{"compound": "HfFeZn11", "space_group": "C2/m", "method": "r²SCAN", "zz component of the Hf electric-field-gradient tensor in its principal axis system [×10²¹ V/m²]": -13.4, "hafnium electric field gradient (EFG) asymmetry parameter": 0.11, "magnitude of CQ(Hf) [MHz]": 1090, "highest-frequency Hf NQR line [MHz]": 233, "zz component of the Fe electric-field-gradient tensor in its principal axis system [×10²¹ V/m²]": 1.06, "iron electric field gradient (EFG) asymmetry parameter": 0.38}
{"compound": "Au6Ga2Al", "space_group": "P-62m, No. 189", "method": "r²SCAN", "zz component of the Ga electric-field-gradient tensor in its principal axis system [×10²¹ V/m²]": 5.82, "gallium electric field gradient (EFG) asymmetry parameter": 0.00, "magnitude of CQ(Ga) [MHz]": 24.1, "highest-frequency Ga NQR line [MHz]": 12.0, "zz component of the Al electric-field-gradient tensor in its principal axis system [×10²¹ V/m²]": -0.92, "aluminum electric field gradient (EFG) asymmetry parameter": 0.00}
{"compound": "La2CuGa3Al4", "space_group": "P-4m2", "method": "r²SCAN", "zz component of the La electric-field-gradient tensor in its principal axis system [×10²¹ V/m²]": -4.08, "lanthanum electric field gradient (EFG) asymmetry parameter": 0.80, "magnitude of CQ(La) [MHz]": 20.3, "highest-frequency La NQR line [MHz]": 4.06, "zz component of the Cu electric-field-gradient tensor in its principal axis system [×10²¹ V/m²]": -4.13, "copper electric field gradient (EFG) asymmetry parameter": 0.00}
{"compound": "Ba3SrSi2", "space_group": "Pmc21, No. 26", "method": "r²SCAN", "zz component of the Sr electric-field-gradient tensor in its principal axis system [×10²¹ V/m²]": 2.81, "strontium electric field gradient (EFG) asymmetry parameter": 0.25, "magnitude of CQ(Sr) [MHz]": 20.7, "highest-frequency Sr NQR line [MHz]": 3.43}